Within r2SCAN with spin–orbit coupling, C4H4KN3O5 (space group P21/c) is found to have a valence spin splitting of 0.00 meV, a valence spin splitting coefficient α of 0.00 eV Å, a conduction spin splitting of 0.00 meV and a conduction spin splitting coefficient α of 0.00 eV Å. Al9Rh2 (space group P2_1/c) was studied in PBEsol+DMFT at 600 K with a fixed double counting, paramagnetic, where its paramagnet's gap by DMFT equals 0.0 eV, its mass enhancement by DMFT equals 1.01, its electronic heat capacity coefficient γ by DMFT, per formula unit equals 6.4 mJ/(mol K²), its largest instantaneous local moment along one axis by DMFT equals 1.09 μB and its paramagnet's largest lasting local moment along one axis by DMFT equals 0.00 μB. Within r2SCAN, O8TbV2Y (space group I-4m2) is found to have a nearest neighbours (V–O) of 1.71 Å, a nearest neighbours (Tb–O) of 2.31 Å and a nearest neighbours (Y–O) of 2.31 Å. Within r2SCAN, Mo2Nb2Ta (space group Cmcm) is found to have an elastic constant (C11) of 355 GPa, an elastic constant (C12) of 149 GPa, an elastic constant (C13) of 148 GPa, an elastic constant (C22) of 313 GPa, an elastic constant (C23) of 207 GPa and an elastic constant (C33) of 278 GPa. Electrons in Rb6AlSb3 (space group P21/m) was studied in HSE06 with spin–orbit coupling, where its highest power factor over relaxation time (300 K) equals 2.9 ×10¹⁰ W/(m K² s) and its highest power factor over relaxation time (900 K) equals 13 ×10¹⁰ W/(m K² s). Within HSE06, Al 2p3/2 in beta-dialuminium titanium pentaoxide (space group Cmcm) is found to have a binding energy from the valence band top of 70.88 eV. Within r2SCAN, CaAl2Si3O10·2H2O (space group Cc) is found to have an elastic constant (C46) of 2.3 GPa. Within r2SCAN, Ir3Rh2Sr (space group P6/mmm) is found to have a nearest neighbours (Rh–Ir) of 2.64 Å and a nearest neighbours (Sr–Rh) of 3.08 Å. Within r2SCAN, CaCuLaSSe2 (space group Cmcm) (remark: has imaginary modes) is found to have a most imaginary phonon frequency of -27 cm-1, a highest phonon frequency of 268 cm-1 and a highest longitudinal phonon frequency at gamma of 268 cm-1. Al2BaN4O4Si3 (space group Cmc2_1) was studied in r2SCAN, where its largest electrons' part of the Pockels coefficient equals 0.42 pm/V. BaHg4K (space group Imm2) was studied in r2SCAN, where its absorption of a small sphere in water (400 to 700 nm) equals 21 μm²/μm³ and its absorption of a small sphere in water (700 to 1350 nm) equals 10 μm²/μm³. Within r2SCAN, Be4P3Rb (space group P4/mmm) is found to have an energy above hull of 0.0 meV/atom, a cohesive energy of 3.73 eV/atom and a density of 2.73 g/cm³. Al2Mn5Si3 (space group I4/mmm) was studied in r2SCAN, where its net moment equals 0.0 μB/atom. Within r2SCAN+rVV10, PtTe5 (space group Cmmm) is found to have an interband ε2 (3 eV) of 8.7 and an interband ε2 (5 eV) of 5.3. Within r2SCAN, GaNi2Sc2 (space group C2/c) is found to have an elastic constant (C44) of 37.2 GPa, an elastic constant (C55) of 51.2 GPa, an elastic constant (C66) of 49.7 GPa, an elastic constant (C15) of -16.0 GPa, an elastic constant (C25) of 9.9 GPa and an elastic constant (C35) of -7.6 GPa. Ba4O6Po (space group R-3c) was studied in r2SCAN, where its electrons per atom (filled shells, Ba 5p) equals 5.9, its band centre from the valence band top (filled shells, Ba 5p) equals -11.89 eV, its electrons per atom (filled shells, Po 6p) equals 1.8, its band centre from the valence band top (filled shells, Po 6p) equals -4.45 eV, its electrons per atom (filled shells, O 2p) equals 5.2 and its band centre from the valence band top (filled shells, O 2p) equals -2.13 eV.